Calculated properties

BaPbO3(110) grown on AlN(10-10) | r²SCAN+rVV10 | work of separation per unit area: 2.13 J/m2 | shortest nearest-neighbor distance across the interface: 1.77 angstrom | interface dipole: -1.20 eV
TaNi2(110) grown on SrMg2As2(0001) | r²SCAN+rVV10 (remark: this method failed a lab check: work of separation) | work of separation per unit area: 2.34 J/m2
Pnnm InS(100) on I-42d CuAlS2(101) | r²SCAN+rVV10 | work of separation per unit area: 0.324 J/m2 | shortest nearest-neighbor distance across the interface: 2.25 angstrom | interface dipole: 0.281 eV
ZnSe(100) grown on Cu2ZnGeSe4(001) | r²SCAN+rVV10 | work of separation per unit area: 1.13 J/m2 | shortest nearest-neighbor distance across the interface: 2.37 angstrom | interface dipole: 0.608 eV
rhombohedral MoS2(0001) grown on SrZn2P2(0001) | r²SCAN+rVV10 | work of separation per unit area: 0.410 J/m2 | shortest nearest-neighbor distance across the interface: 2.82 angstrom | interface dipole: -0.109 eV
WSi2(001) grown on LuN(100) | r²SCAN+rVV10 (remark: this method failed a lab check: work of separation) | work of separation per unit area: 3.22 J/m2
K2HgO2(001) grown on MgO(100) | r²SCAN+rVV10 | work of separation per unit area: 0.303 J/m2 | shortest nearest-neighbor distance across the interface: 2.08 angstrom | interface dipole: -1.71 eV
bcc W(110) grown on Ta(110) | r²SCAN+rVV10 | work of separation per unit area: 5.73 J/m2 | shortest nearest-neighbor distance across the interface: 2.60 angstrom | contact potential difference Φ(W) − Φ(Ta): 0.0749 eV
Cr(110) grown on WSe2(0001) | r²SCAN+rVV10 (remark: this method failed a lab check: work of separation) | work of separation per unit area: 1.23 J/m2
CaZn2P2(0001) grown on KI(100) | r²SCAN+rVV10 | work of separation per unit area: 0.325 J/m2 | shortest nearest-neighbor distance across the interface: 2.91 angstrom | interface dipole: 0.854 eV
P63/mmc SrAgP(10-10) on Fd-3m Si(110), fit 3 | r²SCAN+rVV10 | work of separation per unit area: 1.41 J/m2 | shortest nearest-neighbor distance across the interface: 2.26 angstrom | interface dipole: -1.66 eV
AgAlTe2(110) grown on BaMg2P2(0001), fit 2 | r²SCAN+rVV10 | work of separation per unit area: 0.599 J/m2 | shortest nearest-neighbor distance across the interface: 2.36 angstrom | interface dipole: 1.33 eV
Al(111) grown on InTaO4(110) | r²SCAN+rVV10 (remark: this method failed a lab check: work of separation) | work of separation per unit area: 1.42 J/m2
P63/mcm Zr5Si3(10-10) on Pm-3m BaMoO3(110) | r²SCAN+rVV10 | work of separation per unit area: 2.90 J/m2 | shortest nearest-neighbor distance across the interface: 2.12 angstrom | contact potential difference Φ(Zr5Si3) − Φ(BaMoO3): 0.99 eV
PrN(100) grown on monoclinic BiVO4(010) | r²SCAN+rVV10 | work of separation per unit area: 1.05 J/m2 | shortest nearest-neighbor distance across the interface: 2.55 angstrom | interface dipole: -1.67 eV
Fm-3m Al(110) on C2/c VS4(010) | r²SCAN+rVV10 (remark: this method failed a lab check: work of separation) | work of separation per unit area: 1.45 J/m2
β-W(100) grown on TiTc(100) | r²SCAN+rVV10 | work of separation per unit area: 5.95 J/m2 | shortest nearest-neighbor distance across the interface: 2.52 angstrom | contact potential difference Φ(W) − Φ(TiTc): 0.964 eV
β-W(110) grown on Y5Si3(10-10) | r²SCAN+rVV10 | work of separation per unit area: 3.92 J/m2 | shortest nearest-neighbor distance across the interface: 2.52 angstrom | contact potential difference Φ(W) − Φ(Y5Si3): 1.06 eV
LaTe(100) grown on CoPt(101), fit 2 | r²SCAN+rVV10 | work of separation per unit area: 2.20 J/m2 | shortest nearest-neighbor distance across the interface: 2.74 angstrom | contact potential difference Φ(LaTe) − Φ(CoPt): -2.35 eV
Cu2GeS3(010) grown on MgO(100) | r²SCAN+rVV10 | work of separation per unit area: 0.46 J/m2 | shortest nearest-neighbor distance across the interface: 1.86 angstrom | interface dipole: 1.54 eV
2L-AuI | r²SCAN+rVV10 | separation energy per unit area: 0.27 J/m2 | shear stiffness per unit area: 14.5 GPa/nm | interlayer gap measured between outermost atom centers: 2.769 angstrom
Al(100) grown on Cs(110) | r²SCAN+rVV10 | work of separation per unit area: 0.708 J/m2 | shortest nearest-neighbor distance across the interface: 3.46 angstrom | contact potential difference Φ(Al) − Φ(Cs): 2.22 eV
Fm-3m Pt(111) on P63/mmc NiAs(10-10) | r²SCAN+rVV10 | work of separation per unit area: 3.11 J/m2 | shortest nearest-neighbor distance across the interface: 2.38 angstrom | contact potential difference Φ(Pt) − Φ(NiAs): 0.752 eV
Fd-3m Ge(111) on F-43m BN(110), fit 2 | r²SCAN+rVV10 | work of separation per unit area: 0.761 J/m2 | shortest nearest-neighbor distance across the interface: 2.14 angstrom | interface dipole: -0.327 eV
I41/amd Mo2N(001) on P63/mmc Zr(0001) | r²SCAN+rVV10 | work of separation per unit area: 4.16 J/m2 | shortest nearest-neighbor distance across the interface: 2.09 angstrom | contact potential difference Φ(Mo2N) − Φ(Zr): -0.72 eV
HfO2(010) (Pbca) grown on AlGaN2(100) [wurtzite (11-20)] | r²SCAN+rVV10 | work of separation per unit area: 4.65 J/m2 | shortest nearest-neighbor distance across the interface: 1.78 angstrom | interface dipole: 0.742 eV
SrF2(110) grown on Ca2Nb2O7(110) | r²SCAN+rVV10 | work of separation per unit area: 0.63 J/m2 | shortest nearest-neighbor distance across the interface: 2.10 angstrom | interface dipole: -1.29 eV
ZnO(10-10) grown on TbVO4(110) | r²SCAN+rVV10 | work of separation per unit area: 1.01 J/m2 | shortest nearest-neighbor distance across the interface: 1.99 angstrom | interface dipole: -0.776 eV
AlSb(110) grown on SrCuAs(10-10) | r²SCAN+rVV10 | work of separation per unit area: 0.700 J/m2 | shortest nearest-neighbor distance across the interface: 2.29 angstrom | interface dipole: 0.491 eV
Pm-3m ThTe(110) on P-6m2 MoP(10-11), fit 2 | r²SCAN+rVV10 | work of separation per unit area: 2.69 J/m2 | shortest nearest-neighbor distance across the interface: 2.85 angstrom | contact potential difference Φ(ThTe) − Φ(MoP): -1.76 eV
bilayer YPS4 | r²SCAN+rVV10 (remark: this method failed a lab check: work of separation) | separation energy per unit area: 0.219 J/m2
CuBr(110) grown on Bi2MgO6(110) | r²SCAN+rVV10 | work of separation per unit area: 1.17 J/m2 | shortest nearest-neighbor distance across the interface: 1.83 angstrom